{"formula": "NiCo3GeSi3", "sg": "R3", "xc": "PBEsol+DMFT", "electronic heat capacity coefficient γ [mJ/(mol K²)]": 9.072}
{"formula": "SrRh2SnBi", "sg": "P4/nmm", "xc": "DFT (r2SCAN)", "energy above hull [meV/atom]": 56, "cohesive energy [eV/atom]": 4.22, "states at Fermi level [per eV per atom]": 0.67, "unenhanced Sommerfeld coefficient [mJ/(mol K²)]": 7.90, "density [g/cm³]": 8.99, "formation energy with spin-orbit coupling [eV/atom]": -0.547}